crystal & symmetry & system & theory & result & experimental value \\
\hline
PbBiPO6 & P312 & - & HSE06 & electron effective mass m* 0.40 m_e & - \\
CaPdAl3 & P21/m & - & r²SCAN & calcium 3d density of states at the Fermi energy per eV per calcium atom 0.46; palladium 4d density of states at the Fermi energy per eV per palladium atom 0.20; aluminum 3p density of states at the Fermi energy per eV per aluminum atom 0.39 & - \\
Cs$_2$NiCrSe$_4$ & C2/c, #15 & - & r²SCAN+rVV10 & calculated smallest direct band-gap energy E$_g$,dir 0.50 eV & - \\
Rb$_4$TlCl$_5$ & I4/m, #87 & - & r²SCAN+rVV10 & electron effective mass m* 0.76 m_e & - \\
Mg$_2$PN$_3$ & Cmc2$_1$, #36 & - & r²SCAN & average linear thermal expansion coefficient at 300 K 5.0 ×10⁻⁶ K⁻¹; average linear CTE (300–1000 K) 6.9 ×10⁻⁶ K⁻¹; full-QHA average linear expansion coefficient α at 300 K 5.1 ×10⁻⁶ K⁻¹; Gruneisen constant at 300 K 0.96; thermal pressure coefficient at 300 K 2.3 MPa/K; zero-point volume expansion 0.90 % of volume & - \\
sodium β-alumina (NaAl$_{11}$O$_{17}$) & - & - & revPBE+D3 & C33 255 GPa; C44 37.4 GPa; C66 98.4 GPa & C33 = 230 GPa (beta alumina, single crystal, optical interferometry), C44 = 45 GPa (beta alumina, single crystal, optical interferometry), C66 = 108 GPa (beta alumina, single crystal, optical interferometry) \\
RbSm(CO3)2 & C2/c & - & r²SCAN & electron effective mass m* 1.20 m_e & - \\
Co2FeO4 & Imma & - & r²SCAN+U & shortest Co–O bond length 1.93 Å; shortest Fe–O bond length 2.00 Å & - \\
Hf$_8$CN$_4$ & R-3m, #166 & - & r²SCAN & average volume per atom 14 Å^3/atom & - \\
CoPt$_3$ & P-6m2, #187 & - & r²SCAN & electronic density of states at the Fermi level N(E$_F$) 0.99 per eV per atom & - \\
La$_2$Ir$_2$In & C2/c, #15 & - & r²SCAN & optical absorption per unit volume of a small spherical particle in water between 400 and 700 nm 13 μm²/μm³; optical absorption per unit volume of a small spherical particle in water between 700 and 1350 nm 4.9 μm²/μm³ & - \\
MgNi2O4 & I41/a & - & r²SCAN+U & stiffness matrix element C$_{11}$ 273 GPa; stiffness matrix element C$_{12}$ 94.8 GPa; stiffness matrix element C$_{13}$ 158 GPa; stiffness matrix element C$_{33}$ 234 GPa; stiffness matrix element C$_{44}$ 101 GPa; stiffness matrix element C$_{66}$ 38.5 GPa & - \\
Dy2NpN4 & Pbam & - & r²SCAN & electron density-of-states effective mass 2.8 m_e; effective density of states for electrons at T = 300 K 1.2e+20 per cm³; energy separation to the next conduction band of the same spin 0.00 eV; hole eff. mass 6.8 m_e; effective hole mass for density of states calculations 7.8 m_e; VB effective density of states at 300 K 5.5e+20 per cm³ & - \\
ordered Ba$_{0.875}$Sr$_{0.125}$TiO$_3$(110) & I4mm, #107 & terminated by half a layer of O over Ba$_4$Ti$_4$O$_4$, from the bulk band edges & HSE06 & E$_{vac}$ − E$_{CBM}$ 3.8 eV & - \\
GaGe$_4$V$_{20}$S$_{40}$ & I-4, #82 & - & r²SCAN & net magnetic moment μ 0.1 μ_B/atom & - \\
La2SbS5 & Pbam & (100) surface & r²SCAN & surface energy σ 0.4 J/m^2 & - \\